Calculated properties

beryllium monoxide (BeO) (space group Pm3̄n) by DFT (r2SCAN) => O 2p electron count per atom (filled states) 5.0, oxygen 2p band centre (filled states only, valence band top at zero) -2.84 eV
CsReH₂Br₈ (space group C2/m) by r2SCAN+rVV10 => Br 4p electron count per atom (filled states) 5.3, occupied Br 4p band center relative to the Fermi level -2.34 eV
La8Ge3Te4S (space group R-3m) by r2SCAN+rVV10 => La 5d electron count per atom (filled states) 2.0, occupied La 5d band center relative to the Fermi level -2.61 eV, La 4f electron count per atom (filled states) 0.2, occupied La 4f band center relative to the Fermi level -1.94 eV, Ge 4s electron count per atom (filled states) 1.3, occupied Ge 4s band center relative to the Fermi level -7.64 eV
Ta₅Mo₄Rh (space group P4/mmm) by DFT (r2SCAN) => Ta 5d electron count per atom (filled states) 3.8, occupied Ta 5d band center relative to the Fermi level -2.41 eV, Mo 4d electron count per atom (filled states) 5.3, occupied Mo 4d band center relative to the Fermi level -2.15 eV, Rh 4d electron count per atom (filled states) 8.2, occupied Rh 4d band center relative to the Fermi level -3.51 eV
Ca16Mg3Sn13 (space group Amm2) by DFT (r2SCAN) => Sn 5s electron count per atom (filled states) 1.7, occupied Sn 5s band center relative to the Fermi level -6.80 eV, Sn 5p electron count per atom (filled states) 4.0, occupied Sn 5p band center relative to the Fermi level -1.47 eV
Ti6BBi2 (space group P-62m) by DFT (r2SCAN) => Ti 3d electron count per atom (filled states) 3.0, occupied Ti 3d band center relative to the Fermi level -1.56 eV, B 2p electron count per atom (filled states) 2.8, occupied B 2p band center relative to the Fermi level -2.69 eV, Bi 6s electron count per atom (filled states) 1.6, occupied Bi 6s band center relative to the Fermi level -12.10 eV
Sr₆Ag₃Zn (space group P2₁/m) by DFT (r2SCAN) => Ag 4d electron count per atom (filled states) 9.9, occupied Ag 4d band center relative to the Fermi level -5.04 eV, Zn 3d electron count per atom (filled states) 10, occupied Zn 3d band center relative to the Fermi level -7.33 eV
Cs₂Cu₂MgBr₆ (space group C2/m) by r2SCAN+rVV10 => Cs 5p electron count per atom (filled states) 6.0, cesium 5p band centre (filled states only, valence band top at zero) -7.97 eV, Cu 3d electron count per atom (filled states) 9.8, copper 3d band centre (filled states only, valence band top at zero) -0.95 eV, Br 4p electron count per atom (filled states) 5.7, bromine 4p band centre (filled states only, valence band top at zero) -2.95 eV
HTT La₂NiO₄ by r2SCAN+U => La 5d electron count per atom (filled states) 1.2, lanthanum 5d band centre (filled states only, valence band top at zero) -3.41 eV, La 4f electron count per atom (filled states) 0.2, lanthanum 4f band centre (filled states only, valence band top at zero) -2.53 eV, Ni 3d electron count per atom (filled states) 8.2, nickel 3d band centre (filled states only, valence band top at zero) -2.86 eV
Y₂Pt₆Sn (space group C2/m) by DFT (r2SCAN) => Y 4d electron count per atom (filled states) 1.9, occupied Y 4d band center relative to the Fermi level -3.18 eV, Pt 5d electron count per atom (filled states) 9.0, occupied Pt 5d band center relative to the Fermi level -3.42 eV, Sn 5s electron count per atom (filled states) 1.3, occupied Sn 5s band center relative to the Fermi level -9.05 eV
Ba₅Ta₂O₉(O₂) (space group C2/c) by DFT (r2SCAN) => Ba 5p electron count per atom (filled states) 5.9, barium 5p band centre (filled states only, valence band top at zero) -11.38 eV, Ta 5d electron count per atom (filled states) 2.4, tantalum 5d band centre (filled states only, valence band top at zero) -3.89 eV, O 2p electron count per atom (filled states) 5.0, oxygen 2p band centre (filled states only, valence band top at zero) -2.55 eV
SnGe₂Se₂S (space group Cmc2₁) by r2SCAN+rVV10 => Sn 5s electron count per atom (filled states) 1.8, tin 5s band centre (filled states only, valence band top at zero) -5.74 eV, Sn 5p electron count per atom (filled states) 1.8, Ge 4s electron count per atom (filled states) 1.8, germanium 4s band centre (filled states only, valence band top at zero) -6.72 eV, Ge 4p electron count per atom (filled states) 2.0
LaPd₃Si (space group P4mm) by DFT (r2SCAN) => La 5d electron count per atom (filled states) 1.9, occupied La 5d band center relative to the Fermi level -2.95 eV, La 4f electron count per atom (filled states) 0.2, occupied La 4f band center relative to the Fermi level -2.41 eV, Pd 4d electron count per atom (filled states) 9.3, occupied Pd 4d band center relative to the Fermi level -3.53 eV
GeF₃ (space group R3̄) by DFT (r2SCAN) => Ge 4s electron count per atom (filled states) 1.2, germanium 4s band centre (filled states only, valence band top at zero) -4.76 eV, Ge 4p electron count per atom (filled states) 0.7, germanium 4p band centre (filled states only, valence band top at zero) -5.07 eV, F 2p electron count per atom (filled states) 5.6, fluorine 2p band centre (filled states only, valence band top at zero) -3.54 eV
Ba₅Pt (space group Pmma) by DFT (r2SCAN) => Ba 5p electron count per atom (filled states) 6.0, occupied Ba 5p band center relative to the Fermi level -14.53 eV, Pt 5d electron count per atom (filled states) 9.5, occupied Pt 5d band center relative to the Fermi level -2.75 eV
Hf₅TaFe₆ (space group Cmmm) by DFT (r2SCAN) => Hf 5d electron count per atom (filled states) 3.2, occupied Hf 5d band center relative to the Fermi level -2.44 eV, Ta 5d electron count per atom (filled states) 4.0, occupied Ta 5d band center relative to the Fermi level -2.62 eV, Fe 3d electron count per atom (filled states) 6.9, occupied Fe 3d band center relative to the Fermi level -1.73 eV
Fr3Ru2O8 (space group R-3m) by DFT (r2SCAN) => Ru 4d electron count per atom (filled states) 5.3, occupied Ru 4d band center relative to the Fermi level -6.42 eV, O 2p electron count per atom (filled states) 4.8, occupied O 2p band center relative to the Fermi level -4.04 eV
Pd₃Pb₂Te₂ (space group Pmmn) by DFT (r2SCAN) => Pd 4d electron count per atom (filled states) 9.3, occupied Pd 4d band center relative to the Fermi level -3.06 eV, Pb 6s electron count per atom (filled states) 1.9, occupied Pb 6s band center relative to the Fermi level -8.20 eV, Pb 6p electron count per atom (filled states) 2.0, occupied Pb 6p band center relative to the Fermi level -3.10 eV
NaLaNb₄O₁₂ (space group I4/mmm) by DFT (r2SCAN) => La 5d electron count per atom (filled states) 1.0, lanthanum 5d band centre (filled states only, valence band top at zero) -3.07 eV, La 4f electron count per atom (filled states) 0.2, lanthanum 4f band centre (filled states only, valence band top at zero) -1.91 eV, Nb 4d electron count per atom (filled states) 2.4, niobium 4d band centre (filled states only, valence band top at zero) -4.06 eV
ordered Sr₀.₅Ca₀.₅Ga₂O₄ (space group Imm2) by DFT (r2SCAN) => Ga 4s electron count per atom (filled states) 0.5, gallium 4s band centre (filled states only, valence band top at zero) -5.25 eV, Ga 4p electron count per atom (filled states) 0.8, gallium 4p band centre (filled states only, valence band top at zero) -3.01 eV, O 2p electron count per atom (filled states) 5.1, oxygen 2p band centre (filled states only, valence band top at zero) -1.85 eV
Cu₂Cr₃TaS₈ (space group Pmma) by DFT (r2SCAN) => Cu 3d electron count per atom (filled states) 9.6, occupied Cu 3d band center relative to the Fermi level -2.17 eV, Cr 3d electron count per atom (filled states) 4.7, occupied Cr 3d band center relative to the Fermi level -2.39 eV, Ta 5d electron count per atom (filled states) 3.6, S 3p electron count per atom (filled states) 4.7
La₃GeSb (space group Cmcm) by r2SCAN+rVV10 => Ge 4p electron count per atom (filled states) 2.9, occupied Ge 4p band center relative to the Fermi level -1.65 eV, Sb 5s electron count per atom (filled states) 1.5, occupied Sb 5s band center relative to the Fermi level -9.22 eV, Sb 5p electron count per atom (filled states) 3.7, occupied Sb 5p band center relative to the Fermi level -2.48 eV
Sr2InSbO6 (space group Fm-3m) by DFT (r2SCAN) => Sb 5p electron count per atom (filled states) 1.0, antimony 5p band centre (filled states only, valence band top at zero) -4.42 eV, O 2p electron count per atom (filled states) 5.2, oxygen 2p band centre (filled states only, valence band top at zero) -1.89 eV
C₅H₃N₃OS (space group C2/c) by r2SCAN+rVV10 => C 2p electron count per atom (filled states) 2.6, carbon 2p band centre (filled states only, valence band top at zero) -4.55 eV, H 1s electron count per atom (filled states) 0.7, hydrogen 1s band centre (filled states only, valence band top at zero) -5.94 eV, O 2p electron count per atom (filled states) 4.6, oxygen 2p band centre (filled states only, valence band top at zero) -3.42 eV
SrCuGa₂Si (space group Imm2) by DFT (r2SCAN) => Si 3p electron count per atom (filled states) 3.3, occupied Si 3p band center relative to the Fermi level -3.24 eV
La₂Pd₄Ge₃Bi (space group P4̄m2) by DFT (r2SCAN) => La 5d electron count per atom (filled states) 2.0, occupied La 5d band center relative to the Fermi level -2.38 eV, La 4f electron count per atom (filled states) 0.2, occupied La 4f band center relative to the Fermi level -1.94 eV, Pd 4d electron count per atom (filled states) 9.2, occupied Pd 4d band center relative to the Fermi level -3.45 eV
Y₂PdPtGa₄ (space group Amm2) by DFT (r2SCAN) => Ga 4s electron count per atom (filled states) 1.1, occupied Ga 4s band center relative to the Fermi level -6.78 eV, Ga 4p electron count per atom (filled states) 2.2, occupied Ga 4p band center relative to the Fermi level -3.02 eV
Mo2Ga (space group I4/mmm) by DFT (r2SCAN) => Mo 4d electron count per atom (filled states) 5.2, occupied Mo 4d band center relative to the Fermi level -2.56 eV, Ga 4s electron count per atom (filled states) 1.0, occupied Ga 4s band center relative to the Fermi level -7.44 eV, Ga 4p electron count per atom (filled states) 2.2, occupied Ga 4p band center relative to the Fermi level -3.41 eV
SrCuSi (space group P6₃/mmc) by DFT (r2SCAN) => Cu 3d electron count per atom (filled states) 9.7, occupied Cu 3d band center relative to the Fermi level -3.03 eV, Si 3p electron count per atom (filled states) 3.8, occupied Si 3p band center relative to the Fermi level -1.73 eV
V₂RhC (space group P6₃/mmc) by DFT (r2SCAN) => V 3d electron count per atom (filled states) 3.8, occupied V 3d band center relative to the Fermi level -2.78 eV, Rh 4d electron count per atom (filled states) 8.2, occupied Rh 4d band center relative to the Fermi level -2.98 eV, C 2p electron count per atom (filled states) 3.3, occupied C 2p band center relative to the Fermi level -4.76 eV
Rb₂MnU₃O₁₂ (space group R3̄m) by r2SCAN+U => Rb 4p electron count per atom (filled states) 6.0, rubidium 4p band centre (filled states only, valence band top at zero) -9.45 eV, Mn 3d electron count per atom (filled states) 4.7, manganese 3d band centre (filled states only, valence band top at zero) -3.99 eV, U 6d electron count per atom (filled states) 1.7, uranium 6d band centre (filled states only, valence band top at zero) -3.22 eV
Ti₂Co₃In (space group P4/mmm) by DFT (r2SCAN) => Ti 3d electron count per atom (filled states) 2.9, occupied Ti 3d band center relative to the Fermi level -2.33 eV, Co 3d electron count per atom (filled states) 7.8, occupied Co 3d band center relative to the Fermi level -2.37 eV, In 5s electron count per atom (filled states) 1.1, occupied In 5s band center relative to the Fermi level -6.59 eV